First-principles data

At the DFT (r2SCAN) level, cubic WFe4Ru [F-43m, cubic] shows a reflectance (450 nm) of 57 %, a reflectance (550 nm) of 62 %, a reflectance (633 nm) of 66 % and a reflectance (650 nm) of 65 %.
At the DFT (r2SCAN) level, hexagonal EuH2 [P63/mmc, hexagonal] shows a magnetisation of 2.16 T and a spin polarisation at Fermi level of 100 %.
At the r2SCAN+rVV10 level, orthorhombic SbAsTe3 [Pnma, orthorhombic] shows a quadrupole coupling size (As) of 19.2 MHz and a highest NQR line (As) of 10.4 MHz.
According to DFT (r2SCAN), rhombohedral KTl2Rh3F12 [R-3m, rhombohedral] has a nearest neighbours (Rh–F) of 1.97 Å, a nearest neighbours (Tl–F) of 2.53 Å and a nearest neighbours (K–F) of 2.70 Å.